Simulation summary

LDA gives MoNb3N3 [Immm] a unit cell volume of 156.8 Å³ and a number of atoms in the cell of 14.

r²SCAN+rVV10 predicts that CuAu-type BiNa has a unit cell volume (2 atoms) of 55.46 Å³.

LDA gives NbCsSe3 [Pm-3m] a unit cell volume (5 atoms) of 129.0 Å³.

r²SCAN+rVV10 predicts that AlAs7 [P213] has a unit cell volume of 807.4 Å³, a number of formula units Z of 4 and a volume per atom of 25.23 Å³.

LDA gives HgPb4S3Se2 [I4mm] a unit cell volume of 491.6 Å³ and a number of atoms in the cell of 20.

MS1 predicts that ordered Sr0.5Ca0.5Al2O4 [Pm] has a unit cell volume (14 atoms) of 152.4 Å³ and a volume per atom of 10.88 Å³.

PET-OMAD-S (machine-learned potential) gives Ag3MgCa2 [P-3m1] a unit cell volume of 264.6 Å³ and a number of atoms in the cell of 12.

PET-OMat-S (machine-learned potential) gives MgScMn2Al [I-4m2] a unit cell volume (Z = 2) of 171.1 Å³ and a volume per atom of 17.11 Å³.

r²SCAN predicts that ordered ZnTe0.5Se0.5 [P-4m2] has a unit cell volume (4 atoms) of 102.3 Å³ and a volume per atom of 25.59 Å³.

r²SCAN gives GaAuPd2O5 [P2/m] a unit cell volume (Z = 2) of 213.8 Å³.

PBEsol predicts that CuSrBaSb2 [Cmc21] has a unit cell volume of 633.7 Å³ and a number of formula units Z of 4.

r²SCAN gives CdCu2SiSe4 [I-42m] a unit cell volume (16 atoms) of 358.1 Å³.

r²SCAN predicts that NaMn2SbSe [P4mm] has a unit cell volume of 133.7 Å³ and a number of formula units Z of 1.

r²SCAN gives MgScZrN3 [P3112] a unit cell volume (18 atoms) of 205.6 Å³ and a volume per atom of 11.42 Å³.

r²SCAN predicts that In4Mg2La3 [C2/m] has a unit cell volume (18 atoms) of 518.0 Å³.

HSEsol predicts that NiBaO3 [P63cm] has a unit cell volume (Z = 6) of 384.0 Å³.